DFT results

| formula | theory | remark | W_sep [J/m2] |
|---|---|---|---|
| rhombohedral LiPb(01-12) deposited on tetragonal AgAlS2(101) | r2SCAN+rVV10 | this method failed a lab check: work of separation | 0.923 |